Calculated properties

formula	space group	functional	result
N6 Ti5 Zr1	C2/m, No. 12	r²SCAN	Bader partial charge averaged over Zr sites 2.06 e; Bader partial charge averaged over Ti sites 1.82 e; Bader partial charge averaged over N sites -1.86 e
Na2 Po3 U1	C2/m, No. 12	r2SCAN+rVV10	Bader partial charge averaged over Na sites 0.84 e; Bader partial charge averaged over U sites 1.67 e; Bader partial charge averaged over Po sites -1.12 e
TaS3	P21/m	r2SCAN+rVV10	Bader partial charge averaged over Ta sites 2.08 e; Bader partial charge averaged over S sites -0.69 e
C6H10NO5P	P-1, No. 2	r2SCAN+rVV10	Bader partial charge averaged over C sites 0.26 e; Bader partial charge averaged over H sites 0.32 e; Bader partial charge averaged over P sites 3.87 e; Bader partial charge averaged over O sites -1.45 e; Bader partial charge averaged over N sites -1.37 e